Calculated properties

Compound & Space group & System & Functional & Result \\
\hline
PbAt$_{2}$ & P6$_{3}$mc, hexagonal & -1.2% uniaxial strain along [11-20] & r2SCAN+SOC & computed band-gap energy 0.63 eV \\
C$_{8}$H$_{6}$CaO$_{5}$ & P2$_{1}$/c, monoclinic & - & hybrid DFT (HSE06) & computed direct gap E$_{g}$^dir 4.87 eV; computed SOC-corrected band gap 4.83 eV \\
CaRuSb & P4/nmm & - & DFT (r2SCAN) & Drude plasma frequency 2.89 eV; rms Fermi velocity ⟨v_F²⟩^(1/2) 3.38 ×10⁵ m/s; interconnect figure of merit ρλ 20.5 ×10⁻¹⁶ Ω m²; minimum plasma energy ħω_p 2.21 eV; largest intraband plasma frequency 3.18 eV; product of resistivity and electron mean free path along the most favourable axis 17.4 ×10⁻¹⁶ Ω m² \\
Cr$_{2}$MnSe$_{3}$S & Cm, monoclinic & - & DFT (r2SCAN) & root-mean-square displacement of Mn along one axis at 298 K 0.102 Å; root-mean-square displacement of Cr along one axis at 298 K 0.078 Å; root-mean-square displacement of Se along one axis at 298 K 0.082 Å; root-mean-square displacement of S along one axis at 298 K 0.083 Å \\